| crystal | space group | method | remark | result |
|---|---|---|---|---|
| Zr₂CrMn₂Fe | C2/m, No. 12 | PBEsol+SOC | doubtful; another spin order may be lower | net moment 3.23 μB/formula unit |
| TlTb₅Te₄ | I4/m, No. 87 | r2SCAN+rVV10 | 4f moments left out | net moment 0.00 μB/formula unit |
| PdNi | R3̄m, No. 166 | DFT (LDA) | - | net moment per formula unit 0.99 μB |
| LiTlCd₂Te₄ | I4̄2m, No. 121 | r2SCAN+rVV10 | - | net moment 0.00 μB/formula unit |
| Li₆Os₈Ir₇ | P3̄m1, No. 164 | DFT (r2SCAN) | - | magnetic moment 0.00 μB per formula unit |
| V₃Ni₉Cu₃Ga | P2₁/m, No. 11 | DFT (r2SCAN) | - | total magnetic moment 0.00 μB per formula unit |
| TiNbO₄ | P4̄m2, No. 115 | DFT (PBEsol) | - | net moment 0.00 μB/formula unit |
| FrAcSeBr₂ | Pnma, No. 62 | r2SCAN+rVV10 | - | net moment 0.00 μB/formula unit |
| Ti2PtAl3 | P63/mmc | vdW-DF-C09 | another spin order may be lower | magnetic moment 0.75 μB/formula unit |
| Ta3Fe3Ni3Al2Ga | Imm2 | HISS | another spin order may be lower | net magnetic moment 6.0 μB/formula unit |
| CoPd2Ni | P4/mmm | HISS | doubtful: it relaxed to a cell whose proportions differ from the given one's by over 8% | total magnetic moment 3.77 μB per formula unit |
| VTiSi | F4̄3m, No. 216 | PW91 | another spin order may be lower | net magnetic moment 3.52 μB/formula unit |
| NaCaTa₂O₆ | Cmmm, No. 65 | DFT (r2SCAN) | - | total magnetic moment 0.00 μB/formula unit |
| LaCe₂Ge | P2₁/m, No. 11 | DFT (r2SCAN) | - | M_tot per f.u. 0.00 Bohr magnetons |
| Y₅Co₃ | Cmcm, No. 63 | DFT (r2SCAN) | - | total magnetic moment 0.00 μB per formula unit |
| TlCrO₃ | P6₃22, No. 182 | r2SCAN+U | - | magnetic moment per formula unit 0.00 μB |
| AlV₃C₂N₂ | P6̄m2, No. 187 | DFT (r2SCAN) | another spin order may be lower | total spin moment 2.13 μB/formula unit |
| LaRhSn | P6̄2m, No. 189 | DFT (r2SCAN) | - | total moment μ_tot 0.00 μB per formula unit |
| TaCoNiTi | F-43m | v2-sregTM | - | total spin moment 0.59 μB per formula unit |
| Rh3HgPbS2 | R-3m | DFT (r2SCAN) | - | total spin moment 0.00 μB per formula unit |
| Sc₂NiAlO₆ | R3, No. 146 | AM05 | another spin order may be lower | total spin moment 1.0 μB/formula unit |
| PtCu₅Co₄ | P3m1, No. 156 | DFT (r2SCAN) | another spin order may be lower | magnetic moment per formula unit 7.05 μB |
| Cr₃C₂ | Cmcm, No. 63 | DFT (r2SCAN) | - | total spin moment 0.00 μB per formula unit |
| LiMn₂O₃ | C2/c, No. 15 | PW91 | not the ground state | net magnetic moment 8.13 μB per formula unit |
| Hf₂NiP | P2₁/m, No. 11 | DFT (r2SCAN) | - | net moment 0.00 μB/formula unit |
| cubic perovskite TlMnCl₃ | - | HSEsol | in its own antiferromagnetic order | M_tot per f.u. 0.00 Bohr magnetons |
| Ni9AuSn2 | P4/mmm | TM | another spin order may be lower | total spin moment 2.25 μB per formula unit |
| CsMn4As3 | P4/mmm | DFT (PBE) | - | total magnetic moment 0.00 μB/formula unit |
| Mg₃Hg(SO₄)₄ | P4̄m2, No. 115 | DFT (r2SCAN) | - | magnetic moment 0.00 μB/formula unit |
| HgIn₂Te₂ | C2/m, No. 12 | r2SCAN+rVV10 | - | total spin moment per formula unit 0.00 μB |
| La₂NiO₄ | I4/mmm, No. 139 | DFT (PBE) | other calculations of this phase find no net moment | total magnetic moment per formula unit 1.11 μB |
| Hf₃Be₃C₅ | R3m, No. 160 | DFT (r2SCAN) | - | M_tot per f.u. 0.00 Bohr magnetons |